Simulation summary

In₄NP₂As (space group Pm, No. 6) by r²SCAN → mean first-shell distance at the In site 2.442 angstrom